DFT results

orthorhombic Li₂AgP (Cmcm, no. 63)
functional: r2SCAN meta-GGA
conventional cell volume: 265.3 Å³
number of formula units Z: 4
volume per atom: 16.58 Å³

tetragonal Bi₂O₂Se (I4/mmm, no. 139)
functional: GAM
unit-cell volume: 201.7 Å³
number of atoms in the cell: 10

HgCdSBr (Cmmm)
functional: RPBE
unit cell volume: 1607 Å³
number of atoms in the cell: 32

orthorhombic Nb₃MoSi₂Ge₂ (Pmm2, no. 25)
functional: DFT (PBEsol)
volume of the conventional unit cell: 126.9 Å³
number of formula units Z: 1